DFT results

alpha-SnO, nearest-neighbor Ga_{Sn}–Y_{Sn} pair by DFT-HSE06 → net spin magnetic moment ms at defect charge +2 0 μ_B, net spin magnetic moment ms at defect charge 0 0 μ_B
hexagonal La2O3, nearest-neighbor N_{O}–Y_{La} pair by DFT-HSE06 (remark: the host may rearrange around N_O–Y_La(+5); N_O–Y_La(+5) may not be converged) → net spin magnetic moment ms at defect charge +5 0 μ_B
rhombohedral perovskite LaAlO3, nearest-neighbor Ca_{La}–Si_{Al} pair by DFT-HSE06 → net spin magnetic moment ms at defect charge +1 1 μ_B, net spin magnetic moment ms at defect charge 0 0 μ_B
alpha-Al2O3, nearest-neighbor Zn_{Al}–Zr_{Al} pair by DFT-HSE06 → net spin magnetic moment ms at defect charge +2 2 μ_B, net spin magnetic moment ms at defect charge +1 1 μ_B, net spin magnetic moment ms at defect charge 0 0 μ_B, net spin magnetic moment ms at defect charge -1 1 μ_B